When Mo2Ga3Si (Fdd2) is calculated with SevenNet-0 (machine-learned potential) (remark: doubtful: it relaxed to a cell whose proportions differ from the given one's by over 8%), the unit-cell volume (48 atoms) is 772.0 Å³. When cubic Laves phase Pt2La is calculated with PBEsol, the unit-cell volume is 464.6 Å³, the number of formula units Z is 8 and the volume per atom is 19.36 Å³. We ran PBE+U on Ni3Ti4NaO12 (Im-3) and found that its unit-cell volume (Z = 2) is 414.8 Å³. When Ta4AsP3 (Cm) is calculated with r2SCAN, the unit-cell volume (16 atoms) is 258.0 Å³. We ran MACE-MPA-0 (machine-learned potential) on TaScBa2O6 (P4/mmm) and found that its unit-cell volume is 145.0 Å³, its number of atoms in the cell is 10 and its volume per atom is 14.50 Å³. We ran BEEF-vdW on TiZrHf2S4Se4 (C2/m) and found that its unit-cell volume is 605.3 Å³ and its number of formula units Z is 2. We ran PBE on PbGe2Se3 (P-3m1) and found that its unit-cell volume is 150.1 Å³ and its number of atoms in the cell is 6. When Al5Cu4Ni (P3m1) is calculated with r2SCAN, the unit-cell volume (Z = 1) is 132.1 Å³. We ran MACE-MPA-0 (machine-learned potential) on Pd2B (I4/mcm) and found that its unit-cell volume is 145.6 Å³, its number of formula units Z is 4 and its volume per atom is 12.13 Å³. When Nb4SiTe4 (Pbam) is calculated with r2SCAN+rVV10, the unit-cell volume is 945.4 Å³, the number of atoms in the cell is 36 and the volume per atom is 26.26 Å³. When Ga2SbAs (R3m) is calculated with PET-OMat-S (machine-learned potential), the unit-cell volume (hexagonal axes) is 645.6 Å³ and the number of formula units Z is 6. When Ru4GeSi3 (R3) is calculated with LDA, the unit-cell volume (hexagonal axes, 24 atoms) is 311.5 Å³.